First-principles data

Within DFT (r2SCAN), tetragonal Ge2 Hf2 Ni1 Pt1 (space group P4̄m2, no. 115) is found to have a conventional cell volume (18 atoms) of 322.0 Å³.
hexagonal Ba1 Ni1 O3 (space group P6₃mc, no. 186) was studied in DFT-PBEsol, where its unit cell volume (10 atoms) equals 130.4 Å³.
hcp Re (space group P6₃/mmc, no. 194) was studied in MACE-MPA-0 (machine-learned potential), where its unit cell volume (2 atoms) equals 30.37 Å³.
monoclinic Pt3 Si8 Ta5 (space group Pm, no. 6) was studied in PET-OMAD-S (machine-learned potential), where its conventional cell volume equals 239.0 Å³ and its number of atoms in the cell equals 16.
Within r²SCAN+rVV10, cubic Br6 Cs2 Ge1 (space group Fm3̄m, no. 225) is found to have a unit cell volume of 1200 Å³, a number of formula units Z of 4 and a volume per atom of 33.34 Å³.
monoclinic Mg3 S2 Te1 (space group Cc, no. 9) was studied in r²SCAN+rVV10, where its cell volume equals 614.9 Å³ and its number of formula units Z equals 4.
orthorhombic Al1 F5 Sn1 (space group Immm, no. 71) was studied in DFT-PBEsol, where its volume of the conventional unit cell equals 208.0 Å³, its number of atoms in the cell equals 14 and its volume per atom equals 14.85 Å³.
orthorhombic S3 Se1 Th2 (space group Pmc2₁, no. 26) was studied in DFT (r2SCAN), where its volume of the unit cell equals 279.2 Å³ and its number of formula units Z equals 2.